DFT results

Compound; Symmetry; Functional; Remark; Static dielectric constant ε0
Ca2CrNbO6; P21/c; r2SCAN+U and HSE06; -; 22
triclinic ordered Ba0.5Ca0.5O2; No. 2; r2SCAN meta-GGA; -; 14
rhombohedral AgAsF6; No. 148; r2SCAN meta-GGA; -; 5
ZrPbO4; Cmmm; DFT (PBEsol); doubtful; 24